According to r2SCAN+rVV10, Cl2 Cs4 Te1 (Cmmm, no. 65) has a total magnetic moment of 0.00 μB per formula unit.
According to r2SCAN, the magnesium indium ruthenium oxide MgIn3Ru4O16 (P2, no. 3) has a total magnetic moment of 0.00 μB per formula unit.
According to r2SCAN, La2 N2 O2 Zr1 (I4/mmm, no. 139) has a total magnetic moment of 0.00 μB per formula unit.
At the PBE level, the cadmium manganese zinc telluride CdMn2ZnTe4 (R3m, no. 160) (remark: another spin order may be lower) shows a total magnetic moment of 10.0 μB per formula unit.